DFT results

Compound	Symmetry	System	Theory	Result
Hf4Ge2CN	P-3m1	-	r2SCAN meta-GGA	Fermi-level DOS including spin-orbit effects 0.36 per eV per atom
silver vanadium phosphorus oxide	#12	electron transport	HSE06 with spin–orbit coupling	Seebeck coefficient at 600 K and a carrier concentration of 1e+18 cm⁻³ -792 μV K⁻¹; Seebeck coefficient at 600 K and a carrier concentration of 1e+19 cm⁻³ -594 μV K⁻¹; Seebeck coefficient at 600 K and a carrier concentration of 1e+20 cm⁻³ -395 μV K⁻¹; Seebeck coefficient at 600 K and a carrier concentration of 1e+21 cm⁻³ -192 μV K⁻¹